Calculated properties

| Crystal | Space group | Functional | Result |
|---|---|---|---|
| orthorhombic Ta3Mo2Cr | No. 65 | r2SCAN | volume of the conventional unit cell (24 atoms) 388.6 Å³ |
| cubic NaLi3F4 | No. 221 | r2SCAN+D4 | unit cell volume 73.85 Å³; number of atoms in the cell 8; volume per atom 9.231 Å³ |
| NaFe2O3 | C2/m | r2SCAN+U | unit cell volume 254.4 Å³; number of atoms in the cell 24 |
| orthorhombic PbSi4C5 | No. 44 | GFN1-xTB (tight binding) | unit cell volume (20 atoms) 243.9 Å³ |
| monoclinic BaTe2F10 | No. 15 | r2SCAN+rVV10 | unit-cell volume (Z = 4) 766.0 Å³; volume per atom 14.73 Å³ |
| trigonal HfCr2SiC4 | No. 156 | WC | volume of the unit cell (Z = 1) 91.73 Å³; volume per atom 11.47 Å³ |
| Pb3GeS4 | R-3m | PBEsol | conventional cell volume (hexagonal axes) 574.5 Å³; number of formula units Z 3 |
| monoclinic KCe(SO4)2·H2O | No. 14 | r2SCAN+U | unit cell volume 787.2 Å³; number of formula units Z 4 |
| orthorhombic MnAlF5 | No. 71 | r2SCAN+U | volume of the conventional unit cell 170.9 Å³; number of atoms in the cell 14 |
| TaPt6Ga | Cmmm | r2SCAN | unit cell volume 737.5 Å³; number of formula units Z 6 |
| cubic TiRuRhAl | No. 216 | PBEsol | unit-cell volume (Z = 4) 218.2 Å³; volume per atom 13.64 Å³ |
| orthorhombic Pb2ZnS3 | No. 38 | r2SCAN | unit cell volume 586.5 Å³; number of formula units Z 4 |
| tetragonal Ce2Os | No. 139 | PBE | unit cell volume 128.6 Å³; number of formula units Z 2 |
| rhombohedral Ba2CoAu | No. 160 | PET-OMat-S (machine-learned potential) | unit cell volume (hexagonal axes, 12 atoms) 455.0 Å³ |
| tetragonal Ni5SiSe2 | No. 139 | r2SCAN+rVV10 | cell volume V (Z = 2) 222.6 Å³; volume per atom 13.91 Å³ |
| SnGe2Si7 | R3m | PET-OMat-S (machine-learned potential) | volume of the unit cell (hexagonal axes) 671.3 Å³; number of formula units Z 3 |